Simulation summary

| crystal | symmetry | method | result |
|---|---|---|---|
| NdTl | Pm-3m | DFT (r2SCAN) | absorption cross section per unit volume of a small sphere in water from 400 to 700 nm 17 μm²/μm³; absorption cross section per unit volume of a small sphere in water from 700 to 1350 nm 3.7 μm²/μm³ |
| Na2CeCu2S4 | C2/m | DFT (r2SCAN) | nearest-neighbour bond length d(Cu–S) 2.30 Å; nearest-neighbour bond length d(Ce–S) 2.73 Å; nearest-neighbour bond length d(Na–S) 2.90 Å |
| In3Ga9Sn2 | Immm | DFT (r2SCAN) | average volume per atom 21.8 Å^3/atom |
| BaSc2Ni9 | R-3m | DFT (r2SCAN) | stiffness matrix element C11 194 GPa; stiffness matrix element C12 100 GPa; stiffness matrix element C13 94.0 GPa; stiffness matrix element C33 233 GPa; stiffness matrix element C44 52.0 GPa; stiffness matrix element C14 13.9 GPa |
| NiGa2O4 | R3m | r2SCAN+U | in-plane (ab) hole effective mass 4.7 m0; hole effective mass along c 19 m0 |
| CrIr5P | P4/mmm | DFT (r2SCAN) | R(450 nm) 58 %; R(550 nm) 56 %; R(633 nm) 63 %; R(650 nm) 64 % |
| KLi3Pa2S6 | C2/m | DFT (r2SCAN) | me* 18.00 m0 |
| LaY2AlC | P4/mmm | DFT (r2SCAN) | centre of gravity of the occupied Al 3p states with respect to the Fermi energy -0.95 eV; number of electrons in occupied 2p states per C atom 3.3; centre of gravity of the occupied C 2p states with respect to the Fermi energy -1.84 eV |